According to r2SCAN+rVV10, tetragonal Co2ZrGe2 (I4/mmm) has a conventional cell volume (10 atoms) of 142.5 Å³.
According to DFT-PBE, thortveitite-type Y2Si2O7 has a unit cell volume (Z = 2) of 293.1 Å³.
According to rigid-ion Morse (force field), LiNbO3-type ZnGeO3 (R3c) has a unit cell volume (hexagonal axes) of 283.4 Å³ and a number of atoms in the cell of 30.
According to LAK, Heusler Co2MnSi has a cell volume of 181.1 Å³, a number of formula units Z of 4 and a volume per atom of 11.32 Å³.
According to DFT (LDA), YOI (R-3m) has a volume of the unit cell (hexagonal axes) of 395.3 Å³, a number of atoms in the cell of 18 and a volume per atom of 21.96 Å³.
At the MS0 level, orthorhombic HfTaNi4Si4 (Cmmm) shows a cell volume V (20 atoms) of 256.6 Å³.
According to DFT-PBE, trigonal TaNbN2 (P3m1) has a cell volume V of 52.75 Å³ and a number of formula units Z of 1.
At the r2SCAN+rVV10 level, trigonal In3Te2 (P-3m1) shows a cell volume (5 atoms) of 157.8 Å³.
At the DFT-HSE06 level, cubic Ba3GaO (Pm-3m) shows a unit cell volume (5 atoms) of 160.7 Å³.
At the DFT-HSE06 level, orthorhombic In3AlAs4 (Pmm2) shows a cell volume of 215.5 Å³ and a number of formula units Z of 1.
At the DFT-r2SCAN level, La4As3Sb (Cmmm) shows a conventional cell volume of 497.5 Å³ and a number of formula units Z of 2.
At the PET-OMat-S (machine-learned potential) level, rhombohedral OsFe3C4 (R3) shows a cell volume V (hexagonal axes) of 215.6 Å³, a number of formula units Z of 3 and a volume per atom of 8.983 Å³.
According to DFT-r2SCAN, rhombohedral Mg2HgO3 (R-3m) has a cell volume (hexagonal axes) of 212.0 Å³, a number of atoms in the cell of 18 and a volume per atom of 11.78 Å³.
At the r2SCAN+rVV10 level, monoclinic LiRa2AlS4 (P21/m) shows a unit cell volume of 415.2 Å³ and a number of formula units Z of 2.
According to r2SCAN+rVV10, triclinic C16H13BrN4O4S (P-1) has a unit cell volume (Z = 2) of 817.4 Å³ and a volume per atom of 10.48 Å³.
At the DFT-PBE level, Cu2Co3 (P-3m1) shows a unit cell volume (Z = 1) of 63.66 Å³ and a volume per atom of 12.73 Å³.